Simulation summary

Bi2ScO4F (P4/mmm, no. 123)
functional: HSE
theoretical band gap: 2.60 eV